DFT results

compound; symmetry; method; remark; result; expt.
SrPo(100) surface; Fm3̄m; HSE06, as a correction to r²SCAN+rVV10; -; "HSE06 depth of the valence band maximum below the vacuum level 4.63 eV; E_vac − E_CBM (HSE06, most stable face) 2.56 eV"; -
hexagonal BaTiO₃(101̄3) surface; P6₃/mmc; HSE06, as a correction to r²SCAN+rVV10; the crystal distorts in a learned potential; "HSE06 depth of the valence band maximum below the vacuum level 6.67 eV; surface HSE06 electron affinity 3.34 eV"; BaTiO3 (P4mm): surface electron affinity = 3.82 eV